Calculations on Mg1 Pd1 Pt4 Sb1 (space group P4/mmm, no. 123) with PBEsol+DMFT yield a Sommerfeld coefficient of 5.264 mJ/(mol K²).

With PBEsol+DMFT, we obtain for iron diboride (FeB2) (space group P6/mmm, no. 191) (fixed AlB2 cell) a Sommerfeld coefficient of 24.561 mJ/(mol K²).

With r2SCAN meta-GGA, we obtain for Ge1 Pd1 Si2 Sr1 (space group I4mm, no. 107) a hull distance of 27 meV atom⁻¹, a cohesive energy (E_coh) of 4.35 eV per atom, a DOS at the Fermi level of 0.32 per eV per atom, a Sommerfeld constant without mass enhancement of 3.75 mJ/(mol K²) and a D_calc of 5.55 g/cm^3.

Calculations on C5 Ti6 (space group C2/m, no. 12) with PBEsol+DMFT yield a Sommerfeld coefficient of 7.81 mJ/(mol K²).

Calculations on S4 Sb1 Zr1 (space group C2/m, no. 12) with r2SCAN+rVV10 yield a hull distance of 90 meV atom⁻¹, a cohesive energy (E_coh) of 4.49 eV per atom, a DOS at the Fermi level of 0.32 per eV per atom, a Sommerfeld constant without mass enhancement of 4.50 mJ/(mol K²), a D_calc of 4.03 g/cm^3 and an E_form (SOC) of -0.967 eV per atom.

Calculations on TmRhTe (space group F-43m) (element: Te) with r2SCAN+rVV10, harmonic, at constant volume yield a lattice specific heat at 298 K in the harmonic approximation (r2SCAN) of 72.3 J/(mol K).

With r2SCAN meta-GGA, we obtain for Mg1 Ni4 P2 (space group R-3m, no. 166) a hull distance of 103 meV atom⁻¹, a cohesive energy (E_coh) of 4.34 eV per atom, a DOS at the Fermi level of 0.54 per eV per atom, a Sommerfeld constant without mass enhancement of 8.89 mJ/(mol K²) and a D_calc of 6.09 g/cm^3.

Calculations on Fe1 I1 S2 (space group C2/m, no. 12) ((001)-plane biaxial strain: +4.5%, cell clamped out of plane) with PBEsol+DMFT yield a Sommerfeld coefficient of 15.564 mJ/(mol K²).

With r2SCAN+rVV10, we obtain for amorphous In49W19Sn18Zn14 oxide (remark: a learned potential made the glass) a phonon entropy at room temperature of 2.62 k_B per atom and a zero-point energy (ZPE) of 65.5 meV atom⁻¹.

Calculations on 3R-silver aluminate (AgAlO2) (at 3 GPa) with r2SCAN meta-GGA yield a lowest optical-branch frequency at the BZ center (negative for an imaginary mode) of 94.67 cm⁻¹, a linear CTE α_avg (300 K) of 6.124 10⁻⁶/K, a basal-plane linear expansion coefficient α_⊥ at room temperature of 7.738 10⁻⁶/K, a heat-capacity-weighted average of the mode Grüneisen parameters at room temperature of 1.237, a C_p at room temperature of 72.40 J/(mol K) and an entropy at 298.15 K of 68.08 J/(mol K).

Calculations on F7 K3 Y1 (space group Cm, no. 8) with r2SCAN meta-GGA yield a hull distance of 71 meV atom⁻¹, a cohesive energy (E_coh) of 4.39 eV per atom, a DOS at the Fermi level of 0.21 per eV per atom, a Sommerfeld constant without mass enhancement of 5.5 mJ/(mol K²) and a D_calc of 2.83 g/cm^3.

With r2SCAN meta-GGA, we obtain for Al1 N1 Y2 Zr1 (space group P4/mmm, no. 123) a hull distance of 88 meV atom⁻¹, a cohesive energy (E_coh) of 5.44 eV per atom, a DOS at the Fermi level of 0.54 per eV per atom, a Sommerfeld constant without mass enhancement of 6.35 mJ/(mol K²) and a D_calc of 5.09 g/cm^3.

Calculations on Cu1 Ga2 Ni1 (space group Pnma, no. 62) with r2SCAN meta-GGA yield a hull distance of 106 meV atom⁻¹, a cohesive energy (E_coh) of 3.76 eV per atom, a DOS at the Fermi level of 0.27 per eV per atom, a Sommerfeld constant without mass enhancement of 2.56 mJ/(mol K²) and a D_calc of 8.35 g/cm^3.

Calculations on Au1 Se2 V1 (space group R-3m, no. 166) (at 15 GPa) with PBEsol+DMFT yield a Sommerfeld coefficient of 5.024 mJ/(mol K²).

With r2SCAN meta-GGA, we obtain for Ca2Ni4RuGe3 (space group P-4m2) a hull distance of 74 meV atom⁻¹, a cohesive energy (E_coh) of 4.47 eV per atom, a DOS at the Fermi level of 0.58 per eV per atom, a Sommerfeld constant without mass enhancement of 13.6 mJ/(mol K²) and a D_calc of 6.60 g/cm^3.

With r2SCAN+rVV10, we obtain for La2 P1 Se1 (space group R-3m, no. 166) a hull distance of 0.0 meV atom⁻¹, a cohesive energy (E_coh) of 5.80 eV per atom, a DOS at the Fermi level of 0.39 per eV per atom, a Sommerfeld constant without mass enhancement of 3.68 mJ/(mol K²) and a D_calc of 5.77 g/cm^3.

With r2SCAN meta-GGA, we obtain for Y3Si (space group Pnma) a hull distance of 24 meV atom⁻¹, a cohesive energy (E_coh) of 4.76 eV per atom, a DOS at the Fermi level of 0.41 per eV per atom, a Sommerfeld constant without mass enhancement of 3.84 mJ/(mol K²) and a D_calc of 4.36 g/cm^3.

Calculations on Ir2 O1 Ti4 (space group Fd-3m, no. 227) with r2SCAN meta-GGA yield a hull distance of 0.0 meV atom⁻¹, a cohesive energy (E_coh) of 6.55 eV per atom, a DOS at the Fermi level of 0.86 per eV per atom, a Sommerfeld constant without mass enhancement of 14.21 mJ/(mol K²), a D_calc of 10.04 g/cm^3 and an E_form (SOC) of -1.437 eV per atom.

With r2SCAN meta-GGA, we obtain for Cu1 Ni1 Rh2 (space group P4mm, no. 99) a hull distance of 60 meV atom⁻¹, a cohesive energy (E_coh) of 4.80 eV per atom, a DOS at the Fermi level of 1.05 per eV per atom, a Sommerfeld constant without mass enhancement of 9.88 mJ/(mol K²) and a D_calc of 10.91 g/cm^3.

With r2SCAN+rVV10, we obtain for a-Si30.9Ca7.3Mg4.7O23.4N33.7 (remark: a learned potential made the glass) a phonon entropy at room temperature of 1.60 k_B per atom and a zero-point energy (ZPE) of 98.7 meV atom⁻¹.

Calculations on beta-molybdenum monoboride (MoB) ((100)-plane biaxial strain: +3.6%, cell clamped out of plane) with PBEsol+DMFT yield a Sommerfeld coefficient of 2.740 mJ/(mol K²). When unstrained MoB (phase not stated) is measured, the Sommerfeld coefficient is 2.32 mJ/(mol K²).

With r2SCAN meta-GGA, we obtain for Hf1 Ni3 Sc2 (space group Cmmm, no. 65) a hull distance of 21 meV atom⁻¹, a cohesive energy (E_coh) of 5.19 eV per atom, a DOS at the Fermi level of 0.73 per eV per atom, a Sommerfeld constant without mass enhancement of 10.32 mJ/(mol K²), a D_calc of 7.80 g/cm^3 and an E_form (SOC) of -0.460 eV per atom.

Calculations on Mg2PdSn (space group Pmmn) with r2SCAN meta-GGA yield a hull distance of 73 meV atom⁻¹, a cohesive energy (E_coh) of 3.11 eV per atom, a DOS at the Fermi level of 0.23 per eV per atom, a Sommerfeld constant without mass enhancement of 2.16 mJ/(mol K²), a D_calc of 6.09 g/cm^3 and an E_form (SOC) of -0.409 eV per atom.

With PBEsol+DMFT, we obtain for As2 Ti1 Zr1 (space group P-6m2, no. 187) a Sommerfeld coefficient of 4.244 mJ/(mol K²).